Calculated properties

The (110) surface plane of monoclinic Ba3Se4I2 [C2/c, monoclinic] (terminated by Ba over Se and I, from the bulk band edges) was studied in r²SCAN+rVV10, where its surface IP equals 4.17 eV. Within r²SCAN, NiAgSn6 [R-3] is found to have a Vzz at the Sn nucleus of -15.8 ×10²¹ V/m² and a ηQ(Sn) of 0.31. Pb5ZrTi4O15 [Cmm2] was studied in r²SCAN, where its ν of the strongest IR band equals 227 cm⁻¹, its intensity of the strongest IR band equals 6586 km/mol, its IR intensity summed over all modes equals 36629 km/mol and its highest polar LO phonon frequency equals 835 cm⁻¹. orthorhombic Sr3CaSb2 [Immm, orthorhombic] was studied in r²SCAN+rVV10, where its number of interstitial electrons per formula unit equals 0.73. Within r²SCAN, monoclinic tantalum(V) oxide (Ta2O5) [C2/m, monoclinic] (remark: doubtful: a label or description may not fit the structure that was computed) is found to have a static k value of 17.9. When Ta2O5 (amorphous) is measured, the static permittivity is 25. tetragonal CaPb [P4/mmm, tetragonal] was studied in r²SCAN, where its interband contribution to ε2 at 0.5 eV equals 23, its interband contribution to ε2 at 0.75 eV equals 19, its interband contribution to ε2 at 1 eV equals 17, its interband contribution to ε2 at 1.25 eV equals 11, its interband contribution to ε2 at 1.5 eV equals 8.9 and its interband contribution to ε2 at 2 eV equals 6.5. Cs6NpO6 [R-3] was studied in r²SCAN+U, where its saturation magnetization equals 0.036 T. rhombohedral Mg2Cd4ZnTe7 [R3m, rhombohedral] was studied in r²SCAN, where its ΔEf equals -0.70 eV atom⁻¹. Within HSE, Rb2SrNpTe4 [P2/m] is found to have a calculated lowest direct bandgap of 1.39 eV. orthorhombic CaPtZn2Si [Imm2, orthorhombic] was studied in r²SCAN, where its L* equals 82, its CIELAB red-green coordinate a* equals 1, its colour coordinate b* equals 11 and its colour coordinate C* (CIELAB) equals 11. monoclinic RhPdZn4 [C2/m, monoclinic] was studied in r²SCAN, where its hyperbolic window width equals 0.00 eV and its average interband contribution to Im(ε) in the 800–2500 nm range equals 21. Within r²SCAN, monoclinic Hg2MgBe2Se3Te2 [Cm, monoclinic] is found to have a volumetric mass density of 6.052 g/cc, an average nearest-neighbor distance ⟨dNN⟩ of 2.413 Å, a cell parameter a of 14.06 Å, a lattice constant b of 4.120 Å, a lattice parameter c of 10.19 Å and a lattice angle β of the conventional cell of 119.6 °. Within r²SCAN+rVV10, AgScSe2(10-10) (P-3m1) with a TiRu(111) (Pm-3m) overlayer is found to have a shortest interfacial contact distance of 2.55 Å and an interface dipole of -1.14 eV. Within HSE06 + SOC, electrons in the conduction band of hexagonal rhodium monoboride is found to have a maximum power factor divided by relaxation time at 300 K of 0.0043 ×10¹⁰ W/(m K² s), a maximum power factor divided by relaxation time at 600 K of 0.00099 ×10¹⁰ W/(m K² s) and a maximum power factor divided by relaxation time at 900 K of 0.011 ×10¹⁰ W/(m K² s). ZrTa2Ru [Immm] was studied in r²SCAN, where its DOS at EF equals 0.48 per eV per atom. Nitrogen incorporated on the oxygen sublattice (NO) in wurtzite beryllia [P63mc, hexagonal] was studied in HSE, where its (3+/2+) CTL above the VBM equals 0.45 eV, its (3+/2+) CTL below the CBM equals 9.12 eV, its (2+/+) CTL above the VBM equals 0.66 eV, its (2+/+) CTL below the CBM equals 8.92 eV, its (+/0) CTL above the VBM equals 1.28 eV and its (+/0) CTL below the CBM equals 8.30 eV.